Computed values

HSE06 predicts that monoclinic Y₂WMoSi₂C (Cm) (+2% uniaxial strain along [001], other dimensions held) has an average DOS within approximately ±0.2 eV of the Fermi level of 0.154 states/eV per atom.
vdW-DF-cx gives a (110) slab of tetragonal Ni₄Cu (I4/m) (7.8 Å film) an average DOS within approximately ±0.2 eV of the Fermi level of 1.700 states/eV per atom, a spin polarization near EF of -77.60 % and a largest single-site spin moment (m_max) of 0.654 Bohr magnetons.